Calculations on B33 TiNi (space group Cmcm) with PET-MAD-S 1.6 (machine-learned potential) yield a unit cell volume of 109.1 Å³ and a number of atoms in the cell of 8.